Computed values

| Compound | Space group | Case | Functional | Remark | Formation energy [eV] |
|---|---|---|---|---|---|
| ordered Mg0.125Cd0.125Hg0.75S | No. 111 | neutral S on the Hg site (S_Hg) (site 2 of 3), 32-site supercell, all Δμ = 0 relative to the elemental phases | DFT (PBEsol) | - | 2.10 |
| Al2Ru3TaTi4 | No. 99 | neutral Ru on the Al site (Ru_Al) (next to 4 Al, 2 Ru and 8 Ti), 40-site supercell, all Δμ = 0 relative to the elemental phases | BEEF-vdW | doubtful: it includes the strain energy of another functional's geometry | -1.01 |
| stibnite-type bismuth trisulfide | - | neutral missing S atom (V_S), Wyckoff 4c, x = 0.38, y = 0.25, z = 0.56, sulfur-rich | r2SCAN+rVV10 | - | 1.89 |
| CHf2N | No. 160 | neutral N on the C site (N_C), 28-site supercell, all Δμ = 0 relative to the elemental phases | r2SCAN meta-GGA | - | -2.30 |
| MgAuGa | P-62m | neutral Ga vacancy, Ga-rich | r2SCAN meta-GGA | - | 0.96 |
| chalcopyrite silver gallium diselenide | No. 122 | neutral missing Ag atom (V_Ag), Ag-rich regime | r2SCAN meta-GGA | - | 0.66 |
| Zr3Pd4Sb4 | P1 | neutral Pd vacancy (site 3 of 4), 33-atom cell, from the pure elements | DFT-LDA | doubtful: it includes the strain energy of another functional's geometry | 1.52 |
| CdMg2S6Zn3 | No. 8 | neutral Cd self-interstitial (Cd_i), 24-site supercell, all Δμ = 0 relative to the elemental phases | DFT (PBEsol) | doubtful: it relaxed to a cell whose proportions differ from the given one's by over 8% | 2.92 |
| Nb2PtGa3 | P63/mmc | neutral Pt vacancy, 36-atom cell, from the pure elements | HSE06 hybrid DFT | doubtful: it includes the strain energy of another functional's geometry | 2.52 |
| Y2Ni4SnGe3 | P-4m2 | neutral Ge interstitial, 30-atom cell, from the pure elements | HSE06 hybrid DFT | doubtful: it includes the strain energy of another functional's geometry | 2.22 |
| Ba3HfO9Ti2 | No. 164 | neutral missing Ba atom (V_Ba) (site 2 of 2), 30-site supercell, all Δμ = 0 relative to the elemental phases | DFT-LDA | doubtful: it includes the strain energy of another functional's geometry | 9.54 |
| ordered ZnS0.5Se0.5 | No. 1 | neutral Se on the S site (Se_S) (site 2 of 3), 36-site supercell, all Δμ = 0 relative to the elemental phases | PBEsol+D3 | doubtful: it includes the strain energy of another functional's geometry | 0.49 |